When AuAgNa₆O₂ (space group #187) is calculated with r2SCAN50, the computed direct band gap is 3.736 eV.
When In3GaAsPSb2 (space group Cm) is calculated with r2SCAN meta-GGA, the lowest zone-center optical phonon frequency (negative if imaginary) is 38.82 cm-1.
When Ru3B (space group Cmcm) is calculated with r2SCAN meta-GGA, the unscreened Drude ħω_p is 5.11 eV, the minimum unscreened ħω_p over polarizations is 3.85 eV, the −ε′/ε″ (633 nm) is 0.35, the percentage of solar radiation absorbed by an opaque slab is 30 %, the visible light transmittance of a 10 nm film is 13 % and the width of the hyperbolic region is 0.00 eV.
When Ti4AlSb (space group C2/m) is calculated with r2SCAN meta-GGA, the N_3d(EF) of Ti in states/(eV·Ti atom) is 0.86, the N_3p(EF) of Al in states/(eV·Al atom) is 0.22, the N_5s(EF) of Sb in states/(eV·Sb atom) is 0.021 and the N_5p(EF) of Sb in states/(eV·Sb atom) is 0.077.
When Ba2PbMnO6 (space group P-3m1) (spins parallel) is calculated with GW (G0W0@r2SCAN), the computed E_gap is 2.65 eV.
When AlZn₂Au₅ (space group #55) is calculated with r2SCAN meta-GGA, the average interband ε₂ between 800 and 2500 nm is 27.
We ran r2SCAN+rVV10 with HSE06 band edges on Cu_Mo in 2H-MoS₂ and found that its acceptor ionization energy (0/-) is 0.55 eV, its (0/-) CTL below the CBM is 0.92 eV, its (-/2-) CTL above the VBM is 1.04 eV and its (-/2-) CTL below the CBM is 0.43 eV.
When ZnMo₃Ti₄ (space group #47) is calculated with r2SCAN meta-GGA, the N_3d(EF) of Ti in states/(eV·Ti atom) is 0.97, the N_4d(EF) of Mo in states/(eV·Mo atom) is 1.10 and the N_3d(EF) of Zn in states/(eV·Zn atom) is 0.026.
When oxygen on an interstitial interface site of a ScSi(010) film on Si(001) (sheet concentration of 1.69×10¹⁴ atoms/cm²) is calculated with HSE06 hybrid DFT (remark: the Fermi level reaches a band edge; an idealized interface; the same calculation in r2SCAN failed its lab check), the ΔφBn, doped minus clean interface is 0.05 eV.
When K₃Nb₃O₁₂B₂ (space group #157) is calculated with r2SCAN meta-GGA, the avg. Bader vol. (K) is 18.2 Å^3, the avg. Bader vol. (Nb) is 8.9 Å^3, the avg. Bader vol. (B) is 1.8 Å^3 and the avg. Bader vol. (O) is 15.0 Å^3.
When Ru₄MoZr₅ (space group #123) is calculated with r2SCAN meta-GGA, the rigidity modulus is 79.9 GPa, the Young's modulus is 209 GPa, the Poisson's ratio (μ) is 0.31, the D_calc is 9.04 g/cm3, the bulk modulus B is 184 GPa and the elastic anisotropy (universal index) is 0.39.
When BiSe2 (space group C2/m) is calculated with r2SCAN+rVV10, the single-crystal elastic constant C46 is -6.1 GPa.
We ran r2SCAN+rVV10 on Sn-119 Moessbauer spectrometry of SnNaCsBr₆ (space group #149) and found that its δIS (Sn, rel. to CaSnO₃ or SnO₂) is 1.02 mm/s, its tin quadrupole splitting Δ is 0.04 mm/s, its Vzz at the Sn nucleus is -0.45 ×10²¹ V/m² and its electric field gradient asymmetry η at the tin nucleus is 0.00.
We ran r2SCAN meta-GGA on WTa (space group #11) and found that its B0 is 256 GPa.
When ThFr₂Se₃ (space group #12) is calculated with r2SCAN+rVV10, the avg. Bader vol. (Fr) is 43.8 Å^3, the avg. Bader vol. (Th) is 23.1 Å^3 and the avg. Bader vol. (Se) is 40.5 Å^3.
We ran HSE06 hybrid DFT on BiAu₅Pd₆ (space group #71) and found that its computed E_gap is 0.00 eV.
When V_Be-V_Be in wurtzite BeO is calculated with PBE0 (remark: v_Be–v_Be(+2) can rearrange into a lower defect; v_Be–v_Be can rearrange into a lower defect), the pairing energy for V_Be• + V_Be• -> (V_Be-V_Be)•• (isolated defects minus complex) is -0.23 eV.
When the (10-13) surface plane of Sn₂InTe₃ (space group #164) is calculated with r2SCAN+rVV10, the surface energy σ is 0.35 J m-2.
We ran optB88-vdW on Pd₂YCaAs₂ (space group #164) and found that its formation energy is -1.11 eV per atom.
When PdNiAs (space group P-62m) is calculated with TM, the DOS near EF (about ±0.4 eV) is 0.542 states/eV per atom.
When Ba7Fe7F34 (space group C2/m) is calculated with r2SCAN+U, the mean net atomic charge of Ba from Bader analysis is 1.76 e, the mean net atomic charge of Fe from Bader analysis is 2.06 e and the mean net atomic charge of F from Bader analysis is -0.79 e.
We ran r2SCAN meta-GGA on Mg₄P₂O (space group #139) and found that its ΔE(VB1–VB2) is 0.04 eV.
When VSrTeO₆ (space group #149) is calculated with r2SCAN meta-GGA, the separation of the two highest valence bands in the VBM spin channel is 2.13 eV.
When AlMnCrTi (space group #216) is calculated with r2SCAN meta-GGA (remark: doubtful), the net spin moment is 0.99 μB per atom.